Simulation summary

orthorhombic Ba₃Cr₂SbO₉ (Ama2, no. 40)
functional: r²SCAN+U
modulus of the antimony nuclear quadrupole coupling e²Qq/h: 17.5 MHz
max. NQR freq. (Sb): 4.80 MHz

Zr(HPO3)2 (P-3m1)
functional: r²SCAN+rVV10
modulus of the hydrogen nuclear quadrupole coupling e²Qq/h: 0.120 MHz
max. NQR freq. (H): 0.090 MHz
V_zz(P): -3.05 ×10²¹ V/m²
electric field gradient asymmetry η at the phosphorus nucleus: 0.00
V_zz(O): 8.70 ×10²¹ V/m²
electric field gradient asymmetry η at the oxygen nucleus: 0.07

orthorhombic C₅H₄BrNO₃ (Pna2₁, no. 33)
functional: r²SCAN+rVV10
modulus of the bromine nuclear quadrupole coupling e²Qq/h: 571 MHz
max. NQR freq. (Br): 286 MHz

LiNbWO6 (P-421m)
functional: r2SCAN
modulus of the niobium nuclear quadrupole coupling e²Qq/h: 23.6 MHz
max. NQR freq. (Nb): 3.80 MHz
V_zz(W): 7.49 ×10²¹ V/m²
electric field gradient asymmetry η at the tungsten nucleus: 0.57

orthorhombic RbLi₂As (Pmmn, no. 59)
functional: r²SCAN+rVV10
modulus of the lithium nuclear quadrupole coupling e²Qq/h: 0.297 MHz
max. NQR freq. (Li): 0.148 MHz
V_zz(As): 6.28 ×10²¹ V/m²
electric field gradient asymmetry η at the arsenic nucleus: 0.46
modulus of the arsenic nuclear quadrupole coupling e²Qq/h: 47.3 MHz
max. NQR freq. (As): 24.4 MHz

BaBi2Nb2O9 (Cmc21)
functional: r2SCAN
modulus of the bismuth nuclear quadrupole coupling e²Qq/h: 565 MHz
max. NQR freq. (Bi): 93.0 MHz
V_zz(Nb): -5.53 ×10²¹ V/m²
electric field gradient asymmetry η at the niobium nucleus: 0.76
modulus of the niobium nuclear quadrupole coupling e²Qq/h: 42.8 MHz
max. NQR freq. (Nb): 6.79 MHz

hexagonal Ti₅ZnGa₃ (P6₃/mcm, no. 193)
functional: r2SCAN
modulus of the gallium nuclear quadrupole coupling e²Qq/h: 21.9 MHz
max. NQR freq. (Ga): 11.0 MHz

hexagonal Ta₂Zn₃Ge (P6₃/mmc, no. 194)
functional: r2SCAN
modulus of the zinc nuclear quadrupole coupling e²Qq/h: 8.55 MHz
max. NQR freq. (Zn): 2.39 MHz
V_zz(Ge): 8.55 ×10²¹ V/m²
electric field gradient asymmetry η at the germanium nucleus: 0.00
modulus of the germanium nuclear quadrupole coupling e²Qq/h: 40.5 MHz
max. NQR freq. (Ge): 6.75 MHz

LaHfSn (P4/nmm)
functional: r2SCAN
modulus of the hafnium nuclear quadrupole coupling e²Qq/h: 33.0 MHz
max. NQR freq. (Hf): 7.04 MHz
V_zz(Sn): 1.93 ×10²¹ V/m²
electric field gradient asymmetry η at the tin nucleus: 0.00

tetragonal MoRu₂Zn (P4/mmm, no. 123)
functional: r2SCAN
modulus of the ruthenium nuclear quadrupole coupling e²Qq/h: 40.9 MHz
max. NQR freq. (Ru): 12.3 MHz
V_zz(Zn): -0.74 ×10²¹ V/m²
electric field gradient asymmetry η at the zinc nucleus: 0.00
modulus of the zinc nuclear quadrupole coupling e²Qq/h: 2.19 MHz
max. NQR freq. (Zn): 0.656 MHz

tetragonal La₂Rh₄Ge₃Bi (P4̄m2, no. 115)
functional: r2SCAN
modulus of the bismuth nuclear quadrupole coupling e²Qq/h: 451 MHz
max. NQR freq. (Bi): 75.2 MHz

La5Co2Sb (I4/mcm)
functional: r2SCAN
modulus of the antimony nuclear quadrupole coupling e²Qq/h: 13.0 MHz
max. NQR freq. (Sb): 3.47 MHz

monoclinic CsNaZn₃O₄ (Cm, no. 8)
functional: r2SCAN
modulus of the sodium nuclear quadrupole coupling e²Qq/h: 5.86 MHz
max. NQR freq. (Na): 2.95 MHz

trigonal BaCaAg₂Sb₂ (P3̄m1, no. 164)
functional: r²SCAN+rVV10
modulus of the calcium nuclear quadrupole coupling e²Qq/h: 0.315 MHz
max. NQR freq. (Ca): 0.068 MHz
V_zz(Ag): 13.6 ×10²¹ V/m²
electric field gradient asymmetry η at the silver nucleus: 0.00
V_zz(Sb): -11.9 ×10²¹ V/m²
electric field gradient asymmetry η at the antimony nucleus: 0.00

monoclinic InAlCrF₆ (C2, no. 5)
functional: r²SCAN+U
modulus of the aluminum nuclear quadrupole coupling e²Qq/h: 2.12 MHz
max. NQR freq. (Al): 0.621 MHz
V_zz(Cr): -6.90 ×10²¹ V/m²
electric field gradient asymmetry η at the chromium nucleus: 0.48
modulus of the chromium nuclear quadrupole coupling e²Qq/h: 25.0 MHz
max. NQR freq. (Cr): 13.0 MHz

tetragonal Sr₂Pd₄Ga₃Al (P4̄m2, no. 115)
functional: r2SCAN
modulus of the aluminum nuclear quadrupole coupling e²Qq/h: 0.834 MHz
max. NQR freq. (Al): 0.250 MHz

tetragonal Ti₂CoNi₉ (P4/mmm, no. 123)
functional: r2SCAN
modulus of the cobalt nuclear quadrupole coupling e²Qq/h: 60.9 MHz
max. NQR freq. (Co): 13.0 MHz

monoclinic Tl₂ThI₄Cl₂ (C2/m, no. 12)
functional: r²SCAN+rVV10
modulus of the chlorine nuclear quadrupole coupling e²Qq/h: 5.30 MHz
max. NQR freq. (Cl): 2.74 MHz

tetragonal SrAlSi (I4₁md, no. 109)
functional: r2SCAN
modulus of the aluminum nuclear quadrupole coupling e²Qq/h: 2.49 MHz
max. NQR freq. (Al): 0.667 MHz
V_zz(Si): -1.99 ×10²¹ V/m²
electric field gradient asymmetry η at the silicon nucleus: 0.84

trigonal K₂Mn(PO₄)₂ (P3̄, no. 147)
functional: r²SCAN+U
modulus of the manganese nuclear quadrupole coupling e²Qq/h: 4.79 MHz
max. NQR freq. (Mn): 1.44 MHz
V_zz(P): -2.19 ×10²¹ V/m²
electric field gradient asymmetry η at the phosphorus nucleus: 0.00

NaIn2F7 (Cmmm)
functional: r2SCAN
modulus of the indium nuclear quadrupole coupling e²Qq/h: 41.1 MHz
max. NQR freq. (In): 6.31 MHz

beta-hafnium nitride bromide
functional: r²SCAN+rVV10
modulus of the nitrogen nuclear quadrupole coupling e²Qq/h: 0.465 MHz
max. NQR freq. (N): 0.349 MHz
V_zz(Br): 7.60 ×10²¹ V/m²
electric field gradient asymmetry η at the bromine nucleus: 0.00
modulus of the bromine nuclear quadrupole coupling e²Qq/h: 56.8 MHz
max. NQR freq. (Br): 28.4 MHz

orthorhombic EuZrS₃ (Pnma, no. 62)
functional: r2SCAN
modulus of the zirconium nuclear quadrupole coupling e²Qq/h: 11.0 MHz
max. NQR freq. (Zr): 3.06 MHz

monoclinic Ba(IO₃)₂ (barium iodate) (C2/c, no. 15)
functional: r2SCAN
modulus of the iodine nuclear quadrupole coupling e²Qq/h: 910 MHz
max. NQR freq. (I): 273 MHz

tetragonal Li₂AcAlO₄ (I4̄2m, no. 121)
functional: r2SCAN
modulus of the aluminum nuclear quadrupole coupling e²Qq/h: 0.500 MHz
max. NQR freq. (Al): 0.150 MHz
V_zz(Ac): -9.37 ×10²¹ V/m²
electric field gradient asymmetry η at the actinium nucleus: 0.00
V_zz(O): -0.93 ×10²¹ V/m²
electric field gradient asymmetry η at the oxygen nucleus: 0.82

tetragonal IrPdZnSn (I4̄m2, no. 119)
functional: r2SCAN
modulus of the zinc nuclear quadrupole coupling e²Qq/h: 7.23 MHz
max. NQR freq. (Zn): 2.17 MHz
V_zz(Sn): -6.47 ×10²¹ V/m²
electric field gradient asymmetry η at the tin nucleus: 0.00

Rb2CuCo3F12 (P-1)
functional: r²SCAN+U
modulus of the copper nuclear quadrupole coupling e²Qq/h: 98.2 MHz
max. NQR freq. (Cu): 50.2 MHz

tetragonal TaNi₂Ru (I4/mmm, no. 139)
functional: r2SCAN
modulus of the nickel nuclear quadrupole coupling e²Qq/h: 11.7 MHz
max. NQR freq. (Ni): 5.85 MHz
V_zz(Ru): -12.7 ×10²¹ V/m²
electric field gradient asymmetry η at the ruthenium nucleus: 0.00
modulus of the ruthenium nuclear quadrupole coupling e²Qq/h: 141 MHz
max. NQR freq. (Ru): 42.3 MHz

tetragonal TiVMoRh (P4mm, no. 99)
functional: r2SCAN
modulus of the vanadium nuclear quadrupole coupling e²Qq/h: 0.459 MHz
max. NQR freq. (V): 0.098 MHz
V_zz(Mo): 8.76 ×10²¹ V/m²
electric field gradient asymmetry η at the molybdenum nucleus: 0.00
modulus of the molybdenum nuclear quadrupole coupling e²Qq/h: 4.66 MHz
max. NQR freq. (Mo): 1.40 MHz

NiAuGa4 (P4/mmm)
functional: r2SCAN
modulus of the gallium nuclear quadrupole coupling e²Qq/h: 19.3 MHz
max. NQR freq. (Ga): 11.0 MHz

monoclinic ScHfPd₃ (C2/m, no. 12)
functional: r2SCAN
modulus of the hafnium nuclear quadrupole coupling e²Qq/h: 483 MHz
max. NQR freq. (Hf): 103 MHz

monoclinic CaNiGe (C2/m, no. 12)
functional: r2SCAN
modulus of the nickel nuclear quadrupole coupling e²Qq/h: 12.4 MHz
max. NQR freq. (Ni): 6.56 MHz
V_zz(Ge): -12.9 ×10²¹ V/m²
electric field gradient asymmetry η at the germanium nucleus: 0.85
modulus of the germanium nuclear quadrupole coupling e²Qq/h: 61.3 MHz
max. NQR freq. (Ge): 9.59 MHz